[r2SCAN] LaO6SbSr2 (space group P21/c): mean on site force constant (Sr) = 104 N/m, mean on site force constant (La) = 224 N/m, mean on site force constant (Sb) = 558 N/m, mean on site force constant (O) = 164 N/m
[r2SCAN] GeP4SnZn2 (space group I-4): mean on site force constant (Zn) = 112 N/m, mean on site force constant (Sn) = 198 N/m, mean on site force constant (Ge) = 207 N/m, mean on site force constant (P) = 184 N/m
[r2SCAN+U] CeLiO2 (space group P21/c): mean on site force constant (Li) = 76 N/m, mean on site force constant (Ce) = 205 N/m, mean on site force constant (O) = 118 N/m
[r2SCAN+U+rVV10] ClHMnO (space group Pnma): mean on site force constant (Mn) = 127 N/m, mean on site force constant (O) = 378 N/m, mean on site force constant (H) = 277 N/m, mean on site force constant (Cl) = 61 N/m
[r2SCAN+U] La5O12V2 (space group C2): mean on site force constant (La) = 200 N/m, mean on site force constant (V) = 434 N/m, mean on site force constant (O) = 161 N/m
[r2SCAN] Cu4O3 (space group I41/amd): mean on site force constant (Cu) = 199 N/m, mean on site force constant (O) = 238 N/m
[r2SCAN] Ba2CeO6Pt (space group Fm-3m): mean on site force constant (Ba) = 78 N/m, mean on site force constant (Ce) = 344 N/m, mean on site force constant (Pt) = 649 N/m, mean on site force constant (O) = 169 N/m
[r2SCAN+rVV10] CuF12V2 (space group P-1): mean on site force constant (Cu) = 228 N/m, mean on site force constant (V) = 676 N/m, mean on site force constant (F) = 170 N/m
[r2SCAN] Co4NiS8 (space group F-43m): mean on site force constant (Ni) = 175 N/m, mean on site force constant (Co) = 175 N/m, mean on site force constant (S) = 156 N/m
[r2SCAN] CeLi3Sb2 (space group P-3m1): mean on site force constant (Li) = 37 N/m, mean on site force constant (Ce) = 88 N/m, mean on site force constant (Sb) = 83 N/m
[r2SCAN] H6K2N3Na (space group P42/m): mean on site force constant (K) = 36 N/m, mean on site force constant (Na) = 66 N/m, mean on site force constant (N) = 484 N/m, mean on site force constant (H) = 243 N/m
[r2SCAN] TcTi (space group Pm-3m): mean on site force constant (Ti) = 165 N/m, mean on site force constant (Tc) = 186 N/m
[r2SCAN+rVV10] haydeeite (Cl2Cu3H6MgO6): mean on site force constant (Cu) = 224 N/m, mean on site force constant (Mg) = 158 N/m, mean on site force constant (O) = 410 N/m, mean on site force constant (H) = 263 N/m, mean on site force constant (Cl) = 46 N/m
[r2SCAN] SrMgSbF (space group P4/nmm): mean on site force constant (Sr) = 71 N/m, mean on site force constant (Mg) = 83 N/m, mean on site force constant (Sb) = 97 N/m, mean on site force constant (F) = 56 N/m
[r2SCAN+U] GeMoO5Sr (space group C2/c): mean on site force constant (Sr) = 114 N/m, mean on site force constant (Ge) = 559 N/m, mean on site force constant (Mo) = 437 N/m, mean on site force constant (O) = 221 N/m
[r2SCAN+rVV10] CrMn2Se6 (space group C2/m): mean on site force constant (Mn) = 165 N/m, mean on site force constant (Cr) = 133 N/m, mean on site force constant (Se) = 111 N/m
[r2SCAN] MgWO4 (space group Pbcn): mean on site force constant (Mg) = 142 N/m, mean on site force constant (W) = 809 N/m, mean on site force constant (O) = 269 N/m
[r2SCAN] MgNi2Sb2Ti (space group I-42d): mean on site force constant (Mg) = 92 N/m, mean on site force constant (Ti) = 154 N/m, mean on site force constant (Ni) = 147 N/m, mean on site force constant (Sb) = 178 N/m
[r2SCAN+rVV10] BaBiFMn (space group P4/nmm): mean on site force constant (Ba) = 84 N/m, mean on site force constant (Mn) = 77 N/m, mean on site force constant (Bi) = 100 N/m, mean on site force constant (F) = 53 N/m
[r2SCAN] Heusler AlCo2Hf: mean on site force constant (Co) = 152 N/m, mean on site force constant (Hf) = 247 N/m, mean on site force constant (Al) = 143 N/m
[r2SCAN+rVV10] I3NbO (space group C2): mean on site force constant (Nb) = 307 N/m, mean on site force constant (O) = 204 N/m, mean on site force constant (I) = 74 N/m
[r2SCAN] O6Se2Ti (space group P21/c): mean on site force constant (Ti) = 318 N/m, mean on site force constant (Se) = 525 N/m, mean on site force constant (O) = 232 N/m
[r2SCAN+U] alpha-MnMoO4-type CrO4V (space group C2/m): mean on site force constant (Cr) = 334 N/m, mean on site force constant (V) = 755 N/m, mean on site force constant (O) = 263 N/m
[r2SCAN] CEu2I3LiN2 (space group Fd-3m): mean on site force constant (Li) = 20 N/m, mean on site force constant (Eu) = 70 N/m, mean on site force constant (C) = 840 N/m, mean on site force constant (N) = 463 N/m, mean on site force constant (I) = 43 N/m
[r2SCAN] GaO6RhZn3 (space group R3m): mean on site force constant (Zn) = 179 N/m, mean on site force constant (Ga) = 347 N/m, mean on site force constant (Rh) = 439 N/m, mean on site force constant (O) = 234 N/m
[r2SCAN] CaSiTeO6 (space group P312): mean on site force constant (Ca) = 115 N/m, mean on site force constant (Si) = 464 N/m, mean on site force constant (Te) = 832 N/m, mean on site force constant (O) = 284 N/m
[r2SCAN] Ruddlesden-Popper Sr2TiO4 (space group I4/mmm): mean on site force constant (Sr) = 118 N/m, mean on site force constant (Ti) = 337 N/m, mean on site force constant (O) = 162 N/m
[r2SCAN] Cd5ZnO6 (space group C2/m): mean on site force constant (Cd) = 139 N/m, mean on site force constant (Zn) = 90 N/m, mean on site force constant (O) = 110 N/m
[r2SCAN+rVV10] CsPt2Se3 (space group R-3m): mean on site force constant (Cs) = 26 N/m, mean on site force constant (Pt) = 236 N/m, mean on site force constant (Se) = 162 N/m
[r2SCAN] Ba3O9Sc2W (space group P-3m1): mean on site force constant (Ba) = 104 N/m, mean on site force constant (Sc) = 260 N/m, mean on site force constant (W) = 589 N/m, mean on site force constant (O) = 176 N/m
[r2SCAN+U] Ge2MnO6 (space group P42/mnm): mean on site force constant (Mn) = 486 N/m, mean on site force constant (Ge) = 407 N/m, mean on site force constant (O) = 290 N/m
[r2SCAN] La2O7Ti2 (space group C2/m): mean on site force constant (La) = 191 N/m, mean on site force constant (Ti) = 544 N/m, mean on site force constant (O) = 189 N/m